We ran PBEsol+DMFT at 600 K with a fixed double counting on KCo2S2 (potassium cobalt sulfide) (space group I4/mmm) (double counting: fixed, kelvin: 600) and found that its minimum of the magnetic-ion character at the VBM and at the CBM (DMFT, 0 if gapless or if the gap is set by a wide band) is 0.0 %.

We ran a constant relaxation time in r2SCAN with spin-orbit coupling on the Ca-Hg-Sn compound CaHgSn (space group P63mc) (temperature: 300) and found that its S (undoped, T = 300 K) is -34 μV/K.

When cubic GaN, doped with 10^15.8 cm⁻³ Mg, grown at 1250 °C with anion share 0.9 and 10^−2 bar of hydrogen, annealed at 800 °C is calculated with r2SCAN (remark: hydrogen from H2 or its compound with the anion, whichever gives it the lower chemical potential), the Fermi level at 300 K is 0.250 eV and the thermal ionisation energy of the acceptor is 0.127 eV.

When Li2Cu2HfSe4 (lithium copper hafnium selenide) (space group P-42m) is calculated with PBE, the formation energy is -0.86 eV/atom.

We ran MACE-MPA-0 (machine-learned potential) on W2Mo (space group P-3m1) and found that its lowest optical phonon frequency at Γ (imaginary shown as negative) is 146.8 cm⁻¹.

When NaCuSe (sodium copper selenide) (space group P4/nmm) is calculated with r²SCAN, the mass per unit volume is 4.93 g/cm^3 and the formation energy ΔEcp relative to the most competing phases is 39 meV/atom.

We ran r²SCAN on Ag5Re3O12 (silver rhenium oxide) (space group P321) and found that its mass per unit volume is 6.15 g/cm^3, its formation energy ΔEcp relative to the most competing phases is 128 meV/atom and its cohesive energy (E_coh) is 4.70 eV/atom.

We ran r2SCAN+rVV10 on BaBeS2 (barium beryllium sulfide) (space group P21/c) and found that its calculated bandgap is 2.94 eV.